Computed values

rhombohedral BaTa2O3(AsO4)2 [R-3m] by r2SCAN → energy above hull 13 meV/atom, cohesive energy 5.87 eV/atom, density 5.51 g/cm³, formation energy with spin-orbit coupling -2.437 eV/atom
rhombohedral RbYS2 [R-3m] by r²SCAN+rVV10 and r²SCAN → electron Frohlich coupling 1.94, electron polaron binding 73 meV, electron polaron mass 0.83 m_e, hole Frohlich coupling 2.33, hole polaron binding 87 meV, hole polaron mass 1.4 m_e
YInO3 [P63cm], interstitial H by DD-RSH-CAM → transition level above valence band (+1/-1) 4.32 eV, transition level below conduction band (+1/-1) 0.45 eV
monoclinic MgMnW3N5 [Cm] by r2SCAN → largest atomic moment 3.39 μB, magnetisation 0.00 T, size of the spin polarisation at Fermi level 0.00 %, lead of parallel spins over the best other order -179 meV per magnetic atom
orthorhombic Pd6Au5As [Cmmm] by r2SCAN → volume 16.4 Å³ per atom
Li2(OH)I [Pnma], Ho on Li's site by r²SCAN with HSE06 band edges (remark: 4f levels left out) → transition level above valence band (+2/+1) 3.44 eV, transition level below conduction band (+2/+1) 2.01 eV, transition level above valence band (+1/0) 4.64 eV, transition level below conduction band (+1/0) 0.81 eV, transition level above valence band (0/-1) 5.12 eV, transition level below conduction band (0/-1) 0.33 eV
orthorhombic CdHg2ZnTe4 [Amm2] by PBEsol → shear modulus (Hill average) 15.49 GPa, Young's modulus (Hill average) 41.51 GPa, Poisson's ratio (Hill average) 0.340, longitudinal speed of sound in a polycrystal 3.036 km/s, transverse speed of sound in a polycrystal 1.497 km/s, elastic Debye temperature 156.5 K
tetragonal RbAgO [I4/mmm], T = 300 K by r2SCAN → lattice thermal conductivity within one 100 nm grain (a) 1.4 W/(m K), lattice thermal conductivity within one 100 nm grain (b) 1.4 W/(m K), lattice thermal conductivity within one 100 nm grain (c) 1.5 W/(m K)
monoclinic C2H9N11O8 [C2/c], under an applied pressure of 0.5 GPa by r²SCAN+D3(BJ) → lowest optical phonon at the zone centre (negative if imaginary) 38.86 cm⁻¹
triclinic BaCaLaSbO6 [P-1] by r2SCAN → bulk over shear modulus 2.73, longitudinal sound speed 5.73 km/s, transverse sound speed 2.84 km/s, mean sound speed 3.19 km/s, Debye temperature 383 K, minimum lattice thermal conductivity 1.0 W/(m K)
hexagonal NiAuO2 [P6_3/mmc] by r²SCAN+U → states at the Fermi level per eV per atom of its element (Ni 3d) 0.36, states at the Fermi level per eV per atom of its element (Au 5d) 0.57, states at the Fermi level per eV per atom of its element (O 2p) 0.47
GaSe/HfSSe vdW heterojunction by r²SCAN+rVV10 with HSE06 band edges (remark: this method failed a lab check: barrier for holes) → hole barrier from the lower sheet into the upper 0.158 eV
BaMgCu2V2O8 [P-3] by PBEsol → energy of formation -2.23 eV per atom
D024 TiPd3, point defect Nb_Ti (site 1 of 2), sublattice concentration 1/12 by LDA (remark: doubtful: it includes the strain energy of another functional's geometry) → substitution energy 1.07 eV
C2/c BiO2(111) on P-3m1 SnSe2(0001) by r²SCAN+rVV10 → work of separation 0.404 J/m², shortest distance across 1.74 Å, interface dipole 0.993 eV
Cs3SrAs2O6 [P-3m1] by r2SCAN → site moments (O) 0.09 μB